Simulation summary

Q: What does r2SCAN meta-GGA give for GdH3 (P-3c1) (remark: has imaginary modes; without LO-TO splitting)?
A: The highest zone-center phonon frequency is 1341 cm-1.

Task: estimate the SevenNet-l3i5 (machine-learned potential) result for Sn7C (Pmm2) (+1.5% uniaxial strain along [001], other dimensions held) (remark: without LO-TO splitting).
Answer: highest zone-center phonon frequency 398 cm-1

Q: What does BEEF-vdW give for PbCoFe2 (F-43m) (remark: without LO-TO splitting)?
A: The highest zone-center phonon frequency is 205 cm-1.

Task: estimate the GGA-PBEsol result for SnPt2Ti2Si (R3m) (remark: without LO-TO splitting).
Answer: highest zone-center phonon frequency 320 cm-1

Q: What does r2SCAN+D3(BJ) give for SnZrSSe3 (P3m1) (at 1.5 GPa) (remark: without LO-TO splitting)?
A: The highest zone-center phonon frequency is 316 cm-1.

Task: estimate the r2SCAN meta-GGA result for AgBi4F13 (I-4) (remark: without LO-TO splitting).
Answer: highest zone-center phonon frequency 456 cm-1

Task: estimate the r2SCAN+D3(BJ)-ATM result for RbHS (P21/m) (+0.75% biaxial strain in the (010) plane) (remark: without LO-TO splitting).
Answer: highest zone-center phonon frequency 2658 cm-1

Q: What does r2SCAN+U give for MnMgY2O6 (P21/c) (remark: without LO-TO splitting)?
A: The highest zone-center phonon frequency is 684 cm-1.

Q: What does r2SCAN+U give for CoCa2F6 (P21/c) (remark: without LO-TO splitting)?
A: The highest zone-center phonon frequency is 462 cm-1.

Task: estimate the r2SCAN meta-GGA result for SnTaV2 (Cmcm) (-0.75% biaxial strain in the (001) plane) (remark: without LO-TO splitting).
Answer: highest zone-center phonon frequency 295 cm-1

Q: What does rVV10 give for C26H18Se2 (P-1) (at 1 GPa) (remark: without LO-TO splitting)?
A: The highest zone-center phonon frequency is 3149 cm-1.

Q: What does GGA-PBEsol give for Ga4In3NAs6 (Cm) (remark: without LO-TO splitting)?
A: The highest zone-center phonon frequency is 532 cm-1.

Task: estimate the PET-OMat-S (machine-learned potential) result for Mn3AsTe4 (I-42m) (remark: not the ground state; without LO-TO splitting).
Answer: highest zone-center phonon frequency 185 cm-1

Task: estimate the HSE06 hybrid DFT result for hcp Co (P63/mmc) (+1.5% shear strain between [1-100] and [0001]) (remark: doubtful: it relaxed to a cell whose proportions differ from the given one's by over 8%; without LO-TO splitting).
Answer: highest zone-center phonon frequency 41 cm-1

Task: estimate the MACE-MPA-0 (machine-learned potential) result for ZnAg2SiS4 (Pc) (-2% uniaxial strain along [001]) (remark: without LO-TO splitting).
Answer: highest zone-center phonon frequency 488 cm-1

Task: estimate the r2SCAN meta-GGA result for AlAuSe2 (I-42d) (remark: without LO-TO splitting).
Answer: highest zone-center phonon frequency 351 cm-1

Q: What does r2SCAN meta-GGA give for Ba3SiSe5 (I4/mcm) (remark: without LO-TO splitting)?
A: The highest zone-center phonon frequency is 440 cm-1.

Task: estimate the PET-OMat-S (machine-learned potential) result for MnFeZn4 (P4/mmm) (+1.6% uniaxial strain along [100]) (remark: without LO-TO splitting).
Answer: highest zone-center phonon frequency 230 cm-1

Task: estimate the r2SCAN meta-GGA result for Cs3Y2N9H18 (R-3c) (remark: has imaginary modes; without LO-TO splitting).
Answer: highest zone-center phonon frequency 3554 cm-1

Q: What does r2SCAN meta-GGA give for PrGaO3 (Pnma) (remark: without LO-TO splitting)?
A: The highest zone-center phonon frequency is 701 cm-1.

Task: estimate the SevenNet-l3i5 (machine-learned potential) result for NbGdSe4 (C2/c) (remark: without LO-TO splitting).
Answer: highest zone-center phonon frequency 266 cm-1

Task: estimate the PET-OMAD-S (machine-learned potential) result for CdPb2Se3 (P-3m1) (remark: without LO-TO splitting).
Answer: highest zone-center phonon frequency 143 cm-1

Task: estimate the r2SCAN meta-GGA result for Cu5O2(AsO4)2 (P-1) (remark: without LO-TO splitting).
Answer: highest zone-center phonon frequency 824 cm-1

Q: What does r2SCAN meta-GGA give for Zn3Se2S (Cc) (remark: without LO-TO splitting)?
A: The highest zone-center phonon frequency is 308 cm-1.